HSE06 predicts that a Pd-for-Zr substitution in amorphous O66.67Zr33.33 (mean of the individual site values) (remark: this method missed its lab check; a learned potential made the glass; only 2 of 6 sites gave a value) has a vertical transition level (0 → +1) relative to the valence band maximum of -0.14 eV and an E_c − E_vert(0→+1) of 5.33 eV.
HSE06 gives Sb on Si's site in amorphous SiO2 (mean over sites) (remark: this method missed its lab check; a learned potential made the glass; HSE06 spreads holes too much in silica) a vertical transition level (-1 → 0) relative to the valence band maximum of 2.17 eV and an E_c − E_vert(-1→0) of 5.32 eV.
HSE06 gives an Ag interstitial defect in amorphous O45.45Hf18.18Si18.18N18.18 (mean of the individual site values) (remark: this method missed its lab check in oxides; a learned potential made the glass; only 1 of 6 sites gave a value) a vertical transition level (+3 → +2) relative to the valence band maximum of 1.12 eV, an E_c − E_vert(+3→+2) of 3.05 eV, a vertical transition level (+1 → +2) relative to the valence band maximum of -0.46 eV, an E_c − E_vert(+1→+2) of 4.73 eV, a vertical transition level (+1 → 0) relative to the valence band maximum of 3.95 eV and an E_c − E_vert(+1→0) of 0.68 eV.
HSE06 predicts that a Zr-for-Ti substitution in amorphous O66.67Ti33.33 (mean of the individual site values) (remark: this method missed its lab check; a learned potential made the glass) has a vertical transition level (+1 → 0) relative to the valence band maximum of 2.44 eV and an E_c − E_vert(+1→0) of 1.80 eV.
HSE06 predicts that S on O's site in amorphous HfSiO4 (mean over sites) (remark: this method missed its lab check; a learned potential made the glass; only 2 of 6 sites gave a value) has a vertical transition level (+1 → +2) relative to the valence band maximum of -0.51 eV and an E_c − E_vert(+1→+2) of 6.39 eV.
HSE06 predicts that an As-for-Te substitution in amorphous O66.67Te33.33 (mean of the individual site values) (remark: this method missed its lab check; a learned potential made the glass; only 1 of 6 sites gave a value) has a vertical transition level (-1 → 0) relative to the valence band maximum of 0.00 eV and an E_c − E_vert(-1→0) of 3.87 eV.
HSE06 gives electrons trapped by the film itself in amorphous O71.43Nb28.57 (mean of the individual site values) (remark: this method missed its lab check; a learned potential made the glass) a vertical transition level (-1 → 0) relative to the valence band maximum of 3.05 eV, an E_c − E_vert(-1→0) of 1.26 eV, a vertical transition level (-2 → -1) relative to the valence band maximum of 2.85 eV and an E_c − E_vert(-2→-1) of 1.46 eV.
HSE06 predicts that a Fe-for-Al substitution in amorphous O62.5Al25Hf12.5 (mean of the individual site values) (remark: this method missed its lab check; a learned potential made the glass) has a vertical transition level (+1 → 0) relative to the valence band maximum of 2.51 eV, an E_c − E_vert(+1→0) of 3.23 eV, a vertical transition level (0 → -1) relative to the valence band maximum of 4.80 eV, an E_c − E_vert(0→-1) of 0.93 eV, a vertical transition level (-1 → 0) relative to the valence band maximum of 2.26 eV and an E_c − E_vert(-1→0) of 3.47 eV.
HSE06 predicts that a Si-for-O substitution in amorphous O66.67Hf33.33 (mean of the individual site values) (remark: this method missed its lab check; a learned potential made the glass) has a vertical transition level (0 → -1) relative to the valence band maximum of 5.42 eV, an E_c − E_vert(0→-1) of 0.21 eV, a vertical transition level (-1 → 0) relative to the valence band maximum of 3.15 eV, an E_c − E_vert(-1→0) of 2.50 eV, a vertical transition level (-1 → -2) relative to the valence band maximum of 5.12 eV and an E_c − E_vert(-1→-2) of 0.56 eV.
HSE06 predicts that Sn on In's site in amorphous InGaZnO4 (mean over sites) (remark: this method missed its lab check; a learned potential made the glass; only 1 of 6 sites gave a value) has a vertical transition level (0 → -1) relative to the valence band maximum of 2.94 eV and an E_c − E_vert(0→-1) of -0.24 eV.
HSE06 gives Co on Al's site in amorphous AlN (mean over sites) (remark: this method missed its lab check in oxides; a learned potential made the glass) a vertical transition level (-2 → -1) relative to the valence band maximum of 2.61 eV and an E_c − E_vert(-2→-1) of 0.94 eV.
HSE06 gives a Sn-for-Ga substitution in amorphous O60Ga40 (mean of the individual site values) (remark: this method missed its lab check; a learned potential made the glass) a vertical transition level (0 → +1) relative to the valence band maximum of 1.79 eV, an E_c − E_vert(0→+1) of 1.94 eV, a vertical transition level (-1 → 0) relative to the valence band maximum of 1.63 eV and an E_c − E_vert(-1→0) of 2.12 eV.
HSE06 predicts that a Mo-for-Sn substitution in amorphous O66.67Sn33.33 (mean of the individual site values) (remark: this method missed its lab check; a learned potential made the glass; only 1 of 6 sites gave a value) has a vertical transition level (+2 → +1) relative to the valence band maximum of 2.64 eV and an E_c − E_vert(+2→+1) of -0.46 eV.
HSE06 predicts that Cr on Si's site in amorphous Al2SiO5 (mean over sites) (remark: this method missed its lab check; a learned potential made the glass; HSE06 spreads holes too much in silica; only 3 of 6 sites gave a value) has a vertical transition level (+2 → +1) relative to the valence band maximum of 1.30 eV and an E_c − E_vert(+2→+1) of 4.37 eV.
HSE06 gives an As-for-Y substitution in amorphous O60Y40 (mean of the individual site values) (remark: this method missed its lab check; a learned potential made the glass) a vertical transition level (+1 → +2) relative to the valence band maximum of 0.50 eV, an E_c − E_vert(+1→+2) of 4.66 eV, a vertical transition level (+1 → 0) relative to the valence band maximum of 3.56 eV, an E_c − E_vert(+1→0) of 1.60 eV, a vertical transition level (-1 → 0) relative to the valence band maximum of 1.52 eV and an E_c − E_vert(-1→0) of 3.63 eV.
HSE06 gives an Ag interstitial defect in amorphous O60La40 (mean of the individual site values) (remark: this method missed its lab check; a learned potential made the glass) a vertical transition level (+3 → +2) relative to the valence band maximum of 2.45 eV, an E_c − E_vert(+3→+2) of 2.25 eV, a vertical transition level (+2 → +1) relative to the valence band maximum of 2.32 eV, an E_c − E_vert(+2→+1) of 2.43 eV, a vertical transition level (0 → +1) relative to the valence band maximum of 1.78 eV and an E_c − E_vert(0→+1) of 2.97 eV.
HSE06 predicts that a Si-for-O substitution in amorphous O60Al40 (mean of the individual site values) (remark: this method missed its lab check; a learned potential made the glass; only 2 of 6 sites gave a value) has a vertical transition level (0 → -1) relative to the valence band maximum of 6.30 eV and an E_c − E_vert(0→-1) of -0.86 eV.
HSE06 predicts that a H-for-O substitution in amorphous O45.45Si36.36N18.18 (mean of the individual site values) (remark: this method missed its lab check in oxides; a learned potential made the glass; HSE06 spreads holes too much in silica; only 3 of 6 sites gave a value) has a vertical transition level (+1 → 0) relative to the valence band maximum of 3.60 eV and an E_c − E_vert(+1→0) of 1.77 eV.
HSE06 predicts that a Zn interstitial defect in amorphous O71.43Ta28.57 (mean of the individual site values) (remark: this method missed its lab check; a learned potential made the glass; only 3 of 6 sites gave a value) has a vertical transition level (+1 → +2) relative to the valence band maximum of 2.70 eV and an E_c − E_vert(+1→+2) of 2.23 eV.
HSE06 predicts that electrons trapped by the film itself in amorphous O60Sr20Ti20 (mean of the individual site values) (remark: this method missed its lab check; a learned potential made the glass) has a vertical transition level (-1 → 0) relative to the valence band maximum of 2.80 eV, an E_c − E_vert(-1→0) of 2.00 eV, a vertical transition level (-2 → -1) relative to the valence band maximum of 3.83 eV and an E_c − E_vert(-2→-1) of 0.97 eV.
HSE06 gives a Ru interstitial defect in amorphous N57.14Si42.86 (mean of the individual site values) (remark: this method missed its lab check in oxides; a learned potential made the glass; often inside a band) a vertical transition level (+2 → +3) relative to the valence band maximum of -0.75 eV and an E_c − E_vert(+2→+3) of 4.91 eV.
HSE06 predicts that electrons trapped by the film itself in amorphous O60La20Al20 (mean of the individual site values) (remark: this method missed its lab check; a learned potential made the glass; only 2 of 6 sites gave a value) has a vertical transition level (-1 → -2) relative to the valence band maximum of 6.03 eV and an E_c − E_vert(-1→-2) of -0.76 eV.